Simulation summary

When Nb2PdS6 (C2/m) (uniaxially strained by +1% along [010]) is calculated with r²SCAN+D3(BJ), the distance from Pd to its farthest first-shell neighbor is 2.338 Å and the mean strain normal to the load axis is -0.192 %.

We ran DFT-r2SCAN on Ba2CuPd3Zn4 (C222) (-1% uniaxial strain along [100]) and found that its distance from Pd to its farthest first-shell neighbor is 2.574 Å and its mean strain normal to the load axis is 0.386 %.